| Formula | Space group | Theory | Result |
|---|---|---|---|
| cubic Li2BrCl | #227 | PET-MAD-S 1.6+D3(BJ) (machine-learned potential) | unit cell volume 1156 Å³; number of formula units Z 16 |
| trigonal TiCuB | #164 | MACE-MPA-0 (machine-learned potential) | unit cell volume (Z = 2) 69.10 Å³; volume per atom 11.52 Å³ |
| rhombohedral PbMnIn2I6 | #146 | r2SCAN+U+rVV10 | unit cell volume (hexagonal axes) 1218 Å³; number of atoms in the cell 30 |
| galena (PbS) | - | r2SCAN+rVV10 | unit cell volume 209.7 Å³; number of formula units Z 4; volume per atom 26.22 Å³ |
| weissbergite (TlSbS2) | #2 | HSE06+D3 | unit cell volume (Z = 4) 406.6 Å³ |
| rhombohedral PbGeP2 | #160 | PBE+D3(BJ) | unit cell volume (hexagonal axes) 323.5 Å³; number of formula units Z 3 |
| Zr6Co5As7 | P3m1 | DFT-r2SCAN | unit cell volume 320.8 Å³; number of atoms in the cell 18; volume per atom 17.82 Å³ |
| orthorhombic ordered Zr0.5Ti0.5Si2 | #38 | DFT-PBE | unit cell volume 187.1 Å³; number of atoms in the cell 12 |
| tetragonal Rb2NaMnF6 | #139 | DFT-r2SCAN | unit cell volume 300.3 Å³; number of formula units Z 2; volume per atom 15.01 Å³ |
| triclinic Mn6Ti5Ge7O30 | #2 | r2SCAN+U | unit cell volume (Z = 1) 540.0 Å³ |
| orthorhombic Zr4GaN2 | #63 | DFT-r2SCAN | unit cell volume (Z = 4) 438.2 Å³; volume per atom 15.65 Å³ |
| rhombohedral Pd3O8 | #148 | DFT-PBEsol | unit cell volume (hexagonal axes) 360.2 Å³; number of formula units Z 3 |